DFT results

Crystal & Symmetry & measured & Method & Remark & Result \\
\hline
FeHSiZr & P4/mmm & - & r²SCAN & - & largest local moment 2.60 Bohr magnetons; saturation magnetic polarisation J$_s$ 0.00 T; abs(P(E$_F$)) 0.0 %; lowest energy among non-FM spin configurations, referenced to FM -16.1 meV per magnetic atom \\
CsCuCl3 & P-1 & CsCuCl3 (phase not stated): ordered moment 0.58 μB (for Cu, 4.2 K, neutron diffraction) & r²SCAN+rVV10 & the magnetic order is undecided & largest local moment 0.57 Bohr magnetons; saturation magnetic polarisation J$_s$ 0.02 T; lowest energy among non-FM spin configurations, referenced to FM -0.3 meV per magnetic atom \\
Cl$_{11}$Cu$_2$Na$_7$ & P-1 & - & r²SCAN & - & largest local moment 0.57 Bohr magnetons; saturation magnetic polarisation J$_s$ 0.00 T; lowest energy among non-FM spin configurations, referenced to FM -4.1 meV per magnetic atom \\
LiMnSb$_2$Zn & I2$_1$2$_1$2$_1$ & - & r²SCAN & - & largest local moment 4.05 Bohr magnetons; saturation magnetic polarisation J$_s$ 0.39 T; abs(P(E$_F$)) 100 %; lowest energy among non-FM spin configurations, referenced to FM 97 meV per magnetic atom \\
Fe2GaB2 & Cmmm & - & r²SCAN & - & largest local moment 1.57 Bohr magnetons; saturation magnetic polarisation J$_s$ 0.77 T; abs(P(E$_F$)) 39 % \\
CrO$_2$ & Pmmn & CrO2 (rutile, P42/mnm): saturation magnetisation 0.647 T (293 K) & GGA-PBE & - & largest local moment 1.66 Bohr magnetons; saturation magnetic polarisation J$_s$ 0.63 T; abs(P(E$_F$)) 100 %; lowest energy among non-FM spin configurations, referenced to FM 1 meV per magnetic atom \\
Be$_3$MnN$_3$ & C222$_1$ & - & r²SCAN & - & largest local moment 3.11 Bohr magnetons; saturation magnetic polarisation J$_s$ 0.00 T; lowest energy among non-FM spin configurations, referenced to FM -16 meV per magnetic atom \\
Fe$_2$LiP$_2$ & P4mm & - & r²SCAN & - & largest local moment 2.35 Bohr magnetons; saturation magnetic polarisation J$_s$ 0.00 T; abs(P(E$_F$)) 0.0 %; lowest energy among non-FM spin configurations, referenced to FM -128 meV per magnetic atom \\
CrF$_6$W & R-3 & - & r²SCAN & - & largest local moment 2.64 Bohr magnetons; saturation magnetic polarisation J$_s$ 0.69 T; lowest energy among non-FM spin configurations, referenced to FM 15 meV per magnetic atom \\
CsI$_3$Th & Imm2 & - & r²SCAN+rVV10 & the magnetic order is undecided & largest local moment 0.44 Bohr magnetons; saturation magnetic polarisation J$_s$ 0.01 T; abs(P(E$_F$)) 28 %; lowest energy among non-FM spin configurations, referenced to FM -1.3 meV per magnetic atom \\
F$_6$FeRb$_2$ & C2/m & - & r²SCAN+U & the magnetic order is undecided & largest local moment 3.29 Bohr magnetons; saturation magnetic polarisation J$_s$ 0.33 T; lowest energy among non-FM spin configurations, referenced to FM 0.0 meV per magnetic atom \\
Fe$_3$Li$_3$Ni$_2$O$_8$ & Immm & - & r²SCAN+U & - & largest local moment 3.92 Bohr magnetons; saturation magnetic polarisation J$_s$ 0.00 T; lowest energy among non-FM spin configurations, referenced to FM -158 meV per magnetic atom \\